DFT results

We ran PBEsol on ordered PtCoGe0.5Si1.5 in Pm and found that its volume of the conventional unit cell is 106.6 Å³ and its number of atoms in the cell is 8.
When Al2Zn in P-3m1 is calculated with r²SCAN, the volume of the conventional unit cell (3 atoms) is 46.56 Å³ and the volume per atom is 15.52 Å³.